Calculated properties

According to BEEF-vdW, on RPBE's structures, the (100) face of cubic PdSi [P213, cubic] has an adsorption energy of H by BEEF-vdW of -0.19 eV, an adsorption energy of CO by BEEF-vdW of -0.57 eV and an adsorption energy of H less that of CO by BEEF-vdW of 0.38 eV.